Computed values

CsUAuTe3 (Cmcm, No. 63) by LDA (remark: other calculations of this phase find no net moment) => M_tot 2.00 μB per formula unit